DFT results

Si, substitutional gold adjacent to substitutional indium / HSE06 / association energy for Fermi energy at the valence band edge (positive if bound): 1.46 eV / association energy for Fermi energy at mid-gap (positive if bound): 0.99 eV / association energy for Fermi energy at the conduction band edge (positive if bound): 0.52 eV / association energy for neutral pair from neutral constituents (positive if bound): 1.43 eV
cubic Co3IrS8Zn2 (P4_332) / r²SCAN / density ρ: 5.53 g/cm^3 / energy above the convex hull of competing phases: 17 meV/atom / cohesive energy: 4.07 eV/atom
tetragonal CNiRu2Sc (P4/mmm) / r²SCAN / real relative permittivity (n² − k²) at 633 nm: 5.3 / imaginary part of the dielectric constant at a wavelength of 633 nm: 23
tetragonal K3O8Ta (I-42m) / r²SCAN / vib. free energy (50 K): 59 meV/atom / vib. free energy (100 K): 56 meV/atom / vib. free energy (200 K): 41 meV/atom / vib. free energy (298 K): 18 meV/atom / vib. free energy (600 K): -89 meV/atom / vib. free energy (1000 K): -286 meV/atom